crystal & space group & method & result \\
\hline
orthorhombic Sc$_2$TiO$_5$ & No. 36 & PBEsol & volume of the unit cell (Z = 4) 395.5 Å³ \\
half-Heusler YAuSn & No. 216 & r2SCAN & conventional cell volume 300.5 Å³; number of atoms in the cell 12 \\
InGaTe2 & P-6m2 & MACE-MPA-0+D3(BJ) (machine-learned potential) & unit cell volume 258.3 Å³; number of formula units Z 2 \\
Mg3ZnO & Pm-3m & HSE06 & unit cell volume (Z = 1) 76.46 Å³; volume per atom 15.29 Å³ \\
hexagonal SrP$_2$N$_4$ & No. 182 & PBE & conventional cell volume 177.7 Å³; number of atoms in the cell 14 \\
LuCuI4 & P-3 & HSE06 & unit cell volume (Z = 6) 1489 Å³ \\
monoclinic lead sesquioxide (Pb$_2$O$_3$) & No. 14 & SevenNet-l3i5 (machine-learned potential) & volume of the unit cell (20 atoms) 325.9 Å³; volume per atom 16.30 Å³ \\
C & P43212 & SCC-DFTB (tight binding) & cell volume V 67.54 Å³; number of atoms in the cell 12 \\